Simulation summary

crystal; symmetry; case; method; result
HfFeIr2Co2AlGa; P-4m2; 1 + 1 superlattice; optB86b-vdW; "electronic density of states near the Fermi level (within about 0.4 eV) 0.722 states/eV per atom; spin polarization P close to the Fermi level -40.75 %; maximum local spin moment 2.895 μ_B"
Ag-Zn-Ga compound Ag5Zn2Ga4; C2/m; -; HSE06; electronic density of states near the Fermi level (within about 0.4 eV) 0.232 states/eV per atom
ZrCrGe (zirconium chromium germanide); P31m; -; LDA; "electronic density of states near the Fermi level (within about 0.4 eV) 0.682 states/eV per atom; spin polarization P close to the Fermi level -2.65 %; maximum local spin moment 2.252 μ_B"
C8H4As2; P21/c; at 1.5 GPa; LDA; electronic density of states near the Fermi level (within about 0.4 eV) 0.039 states/eV per atom
Ta-Ru-Al compound Ta3Ru4Al; P4/mmm; -; MS-PBEl; electronic density of states near the Fermi level (within about 0.4 eV) 0.550 states/eV per atom
YGa2Sb (yttrium gallium antimonide); P4/mmm; neutral Y antisite on the Sb site, 32-atom cell; PBEsol; electronic density of states near the Fermi level (within about 0.4 eV) 0.451 states/eV per atom
Sr2Mg2SiGe; P21/m; -; r²SCAN; "electronic density of states near the Fermi level (within about 0.4 eV) 0.081 states/eV per atom; ΔE vs. P4mm order -0.022 meV atom⁻¹"
V6Mo3TiCr2; Immm; -; r²SCAN; "electronic density of states near the Fermi level (within about 0.4 eV) 1.117 states/eV per atom; maximum zone-centre phonon frequency ω_max of the modelled cell 310.6 1/cm; mixing energy relative to V2MoCr and V2MoTi in the Fm-3m structure 4.010 meV atom⁻¹"
Sc2NbVSi2; P-4m2; -; HSE06; "electronic density of states near the Fermi level (within about 0.4 eV) 0.402 states/eV per atom; spin polarization P close to the Fermi level 23.09 %"
Nb-V-Ru compound NbV4Ru; Amm2; -; r²SCAN; "electronic density of states near the Fermi level (within about 0.4 eV) 0.969 states/eV per atom; mixing energy relative to Nb5Ru and V5Ru in the Cmmm structure 41.36 meV atom⁻¹"
La2Cu2O5 (lanthanum copper oxide); Pbam; +0.8% biaxial strain in the (100) plane; r²SCAN+SOC; electronic density of states near the Fermi level (within about 0.4 eV) 0.237 states/eV per atom
Mn4CN; Fdd2; -; PBEsol+SOC; "electronic density of states near the Fermi level (within about 0.4 eV) 0.815 states/eV per atom; maximum local spin moment 2.220 μ_B; max. abs. orbital moment on a single atom 0.025 μ_B"